{"compound": "CdO", "space_group": "R3m", "system": "+2% uniaxial strain along [0001]", "method": "PET-OMat-S+D3(BJ) (machine-learned potential)", "lowest optical phonon at the zone centre (negative if imaginary) [cm⁻¹]": 48.87}